Simulation summary

Crystal  Space group  Case  Functional  Remark  Result
Co<sub>2</sub>SbSc  Fm-3m  -  DFT-r2SCAN  -  incompressibility 147 GPa
P-43m Cu<sub>3</sub>NbS<sub>4</sub>(100)/Cmcm Gd<sub>3</sub>NbO<sub>7</sub>(010)  -  -  r2SCAN+rVV10  -  shortest nearest-neighbor distance across the interface 1.96 angstrom
Cu<sub>2</sub>FeO<sub>4</sub>  Imma  -  r2SCAN+U  -  calculated density 5.72 g/cm3; E<sub>compound</sub> − E<sub>competing</sub> phases 110 meV per atom
RbMoH2Cl8  P-1  -  r2SCAN+U+rVV10  -  hole mass m<sub>h</sub> at 11 degrees from [101] 4.3 m_0; hole mass m<sub>h</sub> at 22 degrees from [11−1] 8.0 m_0; hole effective mass m<sub>h</sub>* at 19° from the b* axis 11 m_0
Ag<sub>3</sub>Al<sub>10</sub>Au<sub>9</sub>Cd<sub>2</sub>Sr<sub>6</sub>  P1  middle dopant–dopant configuration  DFT-HSE06  doubtful: it includes the strain energy of another functional's geometry  pairwise interaction energy ΔE<sub>int</sub> (positive = repulsive) 0.103 eV
In<sub>4</sub>S<sub>4</sub>Sn  Pa-3  -  PET-MAD-S 1.6 (machine-learned potential)  -  formation energy per atom -0.66 eV/atom
Ca<sub>2</sub>GaIrRuSi  Pmm2  -  DFT-PBEsol  -  formation energy per atom -0.63 eV/atom
C<sub>7</sub>H<sub>5</sub>FN<sub>3</sub>S<sub>4</sub>  P-42<sub>1</sub>m  -  r2SCAN+rVV10  -  formation energy per atom -0.01 eV/atom
Co<sub>2</sub>Pd<sub>8</sub>Pt  C2/m  -  DFT-r2SCAN  -  formation energy per atom -0.02 eV/atom
FrFeVF6  Imma  -  r2SCAN+U  -  DOS effective mass m<sub>d</sub>* of the conduction band 36 m_0; effective density of states at the conduction band edge at room temperature 5.5e+21 cm^-3; energy separation to the next conduction band of the same spin 0.00 eV; density of states effective mass of holes 33 m_0; N<sub>V</sub> (300 K) 4.7e+21 cm^-3; energy separation to the next valence band of the same spin 0.00 eV
Bi<sub>2</sub>CaSc  R-3m  -  r2SCAN+rVV10  -  absorptive part ε<sub>2</sub> of the interband dielectric function averaged from 800 to 2500 nm 15
PtW  Pmma  -  WC  doubtful: the average over energy may be far from the value at the Fermi level itself, and can even change the other way  density of states within about 0.2 eV of the Fermi energy 0.658 states/eV per atom